Calculated properties

Crystal & Space group & Case & Theory & Surface energy [J/m2] \\
\hline
Ti(NH$_3$)$_2$(CH$_4$)F$_4$·H$_2$O & P1, No. 1 & (101)-oriented surface & r²SCAN+rVV10 & 0.2 \\
La$_2$CuIn & Fm-3m, No. 225 & (110)-oriented surface & GGA-PBEsol & 0.8 \\